Q: What does PBEsol+DMFT at 600 K with a fixed double counting give for Cr₅CoGa₂ (P4/mmm) (double counting: fixed, bands: pbesol, kelvin: 600)?
A: The DMFT magnetic-ion character of the band-edge states (lesser of the two edge values, 0 if there is no gap or a broad band defines it) is 0.00 %.

Q: What does r2SCAN+rVV10 give for zinc tin nitride (Pmc2₁)?
A: The mass density is 6.61 g/cm³, the energy relative to competing phases is -107 meV atom⁻¹ and the E_coh per atom is 3.84 eV per atom.

Task: estimate the DFT (r2SCAN) result for Ir₂Zn₃Ga (C2/c).
Answer: E_form -0.26 eV per atom

Task: estimate the HSE06+D3 result for PoSe2 (P-3m1).
Answer: calculated lowest direct bandgap 0.60 eV, calculated band gap with SOC 0.15 eV, mass density 7.47 g/cm³ and energy relative to competing phases -64 meV atom⁻¹

Task: estimate the HSE06 + SOC result for Au₃SnP₇ (P2₁/m).
Answer: Seebeck coefficient α at room temperature without doping -158 μV K⁻¹, Seebeck coefficient α at 600 K without doping -91 μV K⁻¹ and Seebeck coefficient α at 900 K without doping -58 μV K⁻¹

Q: What does r2SCAN+U give for Ca₂TiMoO₆ (P1̄)?
A: The average on-site harmonic force constant for calcium is 117 N/m, the average on-site harmonic force constant for titanium is 308 N/m, the average on-site harmonic force constant for molybdenum is 452 N/m and the average on-site harmonic force constant for oxygen is 186 N/m.

Q: What does DFT (r2SCAN) give for LaPdF₇ (P2₁/c)?
A: The 2p orbital population per F atom (occupied states) is 5.5 and the fluorine 2p band centre (filled states only, valence band top at zero) is -2.37 eV.

Q: What does r2SCAN+U give for CuCrF₅ (C2/m) (remark: has imaginary modes)?
A: The most negative phonon frequency is -69 1/cm, the max. phonon frequency is 730 1/cm and the highest LO phonon frequency at Γ is 730 1/cm.